Al10GaInN6P6 (space group P1, no. 1) was studied in LDA, where its cell volume equals 356.9 Å³ and its number of formula units Z equals 1.

Within TM, Au2Ca2AsP (space group Cm, no. 8) is found to have a cell volume of 256.5 Å³ and a number of atoms in the cell of 12.

PtNb2Se4S2 (space group C2/m, no. 12) was studied in r2SCAN+rVV10, where its cell volume equals 386.5 Å³, its number of formula units Z equals 2 and its volume per atom equals 21.47 Å³.

Within GGA-PBEsol, PbZn2O4 (space group Cmmm, no. 65) is found to have a cell volume (14 atoms) of 176.2 Å³.

Lu2PaNbO8 (space group I-4) was studied in HSE06, where its cell volume equals 297.4 Å³ and its number of atoms in the cell equals 24.

Within r²SCAN, SrSnS3 (space group Pm-3m) is found to have a cell volume of 125.3 Å³, a number of atoms in the cell of 5 and a volume per atom of 25.07 Å³.

Within GGA-PBEsol, K4TeSe (space group P4/mmm, no. 123) is found to have a cell volume of 242.8 Å³, a number of formula units Z of 1 and a volume per atom of 40.47 Å³.

Within LDA, Hg3ZnTe4 (space group Amm2, no. 38) is found to have a cell volume of 515.3 Å³, a number of atoms in the cell of 16 and a volume per atom of 32.21 Å³.

ZnCdPbSe3 (space group P3m1, no. 156) was studied in GGA-PBEsol, where its cell volume (6 atoms) equals 173.3 Å³.

Within r²SCAN, Mg2Ge (space group P-62m, no. 189) is found to have a cell volume of 177.8 Å³ and a number of formula units Z of 3.

CuIr4MnGe2 (space group P4/mmm, no. 123) was studied in PET-OMat-S (machine-learned potential) (remark: not the ground state), where its cell volume (8 atoms) equals 111.8 Å³.

Bi2Al6Ti15As (space group Fmmm, no. 69) was studied in GGA-PBEsol, where its cell volume (96 atoms) equals 1581 Å³ and its volume per atom equals 16.47 Å³.

Within LDA, As (space group Pm-3m) is found to have a cell volume (1 atom) of 19.86 Å³ and a volume per atom of 19.86 Å³.

Zn2SrRb2S4 (space group C2/m, no. 12) was studied in PET-MAD-S 1.6 (machine-learned potential), where its cell volume (Z = 2) equals 481.5 Å³.

Within rVV10, C12H24N2S2 (space group P-1, no. 2) is found to have a cell volume of 349.7 Å³ and a number of formula units Z of 1.

Ga3N2As (space group P3m1, no. 156) was studied in PET-MAD-S 1.6 (machine-learned potential), where its cell volume equals 175.0 Å³, its number of atoms in the cell equals 12 and its volume per atom equals 14.58 Å³.

Co (space group Fm-3m, no. 225) was studied in GGA-PBE, where its cell volume (4 atoms) equals 43.74 Å³ and its volume per atom equals 10.94 Å³.

Cs2BeTiO4 (space group F-43m) was studied in r²SCAN, where its cell volume (32 atoms) equals 521.9 Å³.

MnLi2SiO4 (space group Cmc21, no. 36) was studied in GGA-PBE, where its cell volume equals 347.2 Å³ and its number of atoms in the cell equals 32.

Within GGA-PBEsol, Zn2BeMgSe4 (space group P3m1, no. 156) is found to have a cell volume of 175.0 Å³ and a number of formula units Z of 1.

PtLi2Sr (space group Cmcm, no. 63) was studied in LDA, where its cell volume equals 333.5 Å³, its number of atoms in the cell equals 16 and its volume per atom equals 20.85 Å³.

SrAl2ZrO6 (space group I-42m) was studied in GGA-PBEsol, where its cell volume (20 atoms) equals 202.1 Å³.

Within HSE06, CuLiSc4 (space group Cmmm, no. 65) is found to have a cell volume of 250.5 Å³ and a number of atoms in the cell of 12.

YbCsF3 (space group Pm-3m, no. 221) was studied in r2SCAN+rVV10, where its cell volume equals 85.25 Å³ and its number of atoms in the cell equals 5.

CdSnSTe (space group Pmm2) was studied in PET-OMAD-S (machine-learned potential), where its cell volume (4 atoms) equals 108.5 Å³.

PdNiGeSi (space group Pmn21, no. 31) was studied in GGA-PBEsol, where its cell volume (Z = 2) equals 111.2 Å³.

FePt3Co8 (space group P2/m) was studied in EAM (force field), where its cell volume equals 142.3 Å³ and its number of atoms in the cell equals 12.

Within GGA-PBEsol, antiperovskite InLa3N (space group Pm-3m, no. 221) is found to have a cell volume (5 atoms) of 129.9 Å³ and a volume per atom of 25.97 Å³.

BiAlPb2O6 (space group Fm-3m, no. 225) was studied in r²SCAN, where its cell volume (40 atoms) equals 511.8 Å³.

Within MACE-MPA-0 (machine-learned potential), hexagonal NiS is found to have a cell volume (Z = 2) of 53.87 Å³.

VTiC2 (space group R-3m, no. 166) was studied in LDA, where its cell volume (hexagonal axes) equals 108.7 Å³ and its number of atoms in the cell equals 12.

Ga3InAs2Sb2 (space group Pm, no. 6) was studied in GGA-PBEsol, where its cell volume equals 215.1 Å³, its number of atoms in the cell equals 8 and its volume per atom equals 26.89 Å³.